V3Ni2Si [Fd-3m, no. 227]
functional: r2SCAN
largest atomic moment: 1.23 μB
magnetisation: 0.79 T
size of the spin polarisation at Fermi level: 13 %
lead of parallel spins over the best other order: 10 meV per magnetic atom